First-principles data

| Compound | Space group | Method | Density of states N(E) averaged over approximately EF ± 0.4 eV [states/eV per atom] |
|---|---|---|---|
| monoclinic TaZr3Se8 | P2/m | rev-vdW-DF2 | 0.311 |